Computed values

| crystal | space group | theory | bulk modulus B [GPa] | experiment |
|---|---|---|---|---|
| Nb-W-Mo compound Nb3W2Mo4 | I4/mmm | r²SCAN | 249 | - |
| Mg-Hf-Pt compound MgHfPt2 | Fm-3m | r²SCAN | 173 | - |
| ZnTe (zinc telluride) | - | RPBE | 38 | bulk modulus 51 GPa (cubic ZnS type, mean cation polyhedral modulus, equals crystal's by symmetry) |
| molybdenum boride (Mo5B6) | Cmmm | r²SCAN | 324 | - |
| Nb-Cr compound Nb5Cr | Cmmm | r²SCAN | 151 | - |
| Pb2CGe | P-4m2 | PET-OMat-S (machine-learned potential) | 52 | - |
| Al2Cs2Se3S | Pm | PBEsol | 13 | - |
| scandium hafnium silicide (ScHfSi2) | Amm2 | r²SCAN | 132 | - |
| C4H6MnO6 | P2_12_12_1 | r²SCAN+U+rVV10 | 33 | - |
| HgBa2O2Br2 | C2/m | r²SCAN+rVV10 | 41 | - |
| ZrTiWMn3 | P63mc | r²SCAN | 121 | - |
| Cu2Ti2GeSiSb2 | P-4m2 | PBEsol | 113 | - |